Computed values

When Ca2Zn2Al (space group Immm) is calculated with r2SCAN (remark: metallic, and in good metals electrons carry most of the heat), the B/G ratio is 1.43, the P-wave velocity VP is 5.18 km/s, the vt is 3.12 km/s, the average sound speed v_avg is 3.45 km/s, the TD is 362 K and the minimal lattice thermal conductivity (k_min) is 0.79 W/m·K.

We ran r²SCAN+U on the (010) surface of CuNi3O4 (space group Cmmm) (ending in O over 2 Ni, from the bulk band edges) and found that its surface EA is 3.96 eV.

When BaTe2O7 (space group P212121, orthorhombic) is calculated with r2SCAN, the net magnetic moment μ is 0.00 μB/atom.

We ran r2SCAN on Sc2Pt2GaAl3 (space group Cm, monoclinic) and found that its C_abs/V of a small sphere in water (400–700 nm) is 17 μm²/μm³ and its C_abs/V of a small sphere in water (700–1350 nm) is 5.0 μm²/μm³.